Simulation summary

compound & space group & functional & remark & result \\
\hline
amorphous Sb59Si8Te28Se5 & - & r2SCAN+rVV10 & a learned potential made the glass & density 5.68 g/cm³ \\
CaGeTe$_{2}$ & Pm, #6 & PBEsol & - & density 5.205 g/cm³; mean distance to the nearest neighbour 2.897 Å; lattice constant a 4.412 Å; lattice constant b 4.298 Å; lattice constant c 6.192 Å; β of the conventional cell 91.71 ° \\
Ba2Ru & P-3m1 & optB86b-vdW & - & density 5.58 g/cm³; energy above competing phases 531 meV/atom; states at Fermi level 1.57 per eV per atom \\
UNa$_{3}$N$_{3}$ & I4/mcm, #140 & r²SCAN & - & density 5.64 g/cm³; energy above competing phases 16 meV/atom; cohesive energy 4.04 eV/atom \\
melt-quenched amorphous Sn$_{0.56}$Mg$_{0.21}$Ga$_{0.16}$Zn$_{0.07}$O$_{1.64}$ & - & r2SCAN+rVV10 & a learned potential made the glass & density 5.837 g/cm³; Young's modulus 132 GPa; mean coordination of the cations 5.39; mean bond length 2.035 Å; formation energy -1.98 eV/atom \\
Bi$_{4}$As$_{2}$Te$_{3}$ & P$\bar{3}$m1, #164 & r2SCAN+D4 & - & density 7.95 g/cm³; energy above competing phases 49 meV/atom; states at Fermi level 0.06 per eV per atom \\
amorphous Hf95Al5 oxide & - & r2SCAN+rVV10 & a learned potential made the glass & density 9.19 g/cm³ \\
Ba2GaN2 & I4/mmm & optB86b-vdW & - & density 5.58 g/cm³; energy above competing phases 73 meV/atom; states at Fermi level 0.43 per eV per atom \\
ScBi$_{2}$SbTe$_{6}$ & Pm, #6 & r2SCAN+rVV10 & - & density 6.720 g/cm³; mean distance to the nearest neighbour 2.969 Å; lattice constant a 7.479 Å; lattice constant b 4.282 Å; lattice constant c 10.72 Å; β of the conventional cell 103.6 ° \\
melt-quenched amorphous Sn$_{0.57}$In$_{0.2}$Si$_{0.14}$Zn$_{0.09}$O$_{1.81}$ & - & r2SCAN+rVV10 & a learned potential made the glass & density 5.94 g/cm³ \\
AgFeO$_{4}$Se & P2$_{1}$/c, #14 & r2SCAN+U+rVV10 & - & density 5.90 g/cm³; energy above competing phases 45 meV/atom \\
PAt$_{3}$O$_{4}$ & P4/n, #85 & r2SCAN+rVV10 & - & density 6.34 g/cm³; energy above competing phases -65 meV/atom; states at Fermi level 0.11 per eV per atom \\